DFT results

formula & space group & functional & lattice constant a [Å] & lattice constant c [Å] & mass density [g cm⁻³] & mean distance to the closest neighbouring atom [Å] & shortest S–neighbor distance in the first coordination shell [Å] & distance from sulfur to the furthest atom in its first coordination sphere [Å] & experiment \\
\hline
Ti2S3 & R-3 & r2SCAN & 5.948 & 17.32 & 3.604 & 2.448 & 2.445 & 2.466 & Ti2S3 (phase not stated): density 3.584 g/cm³ \\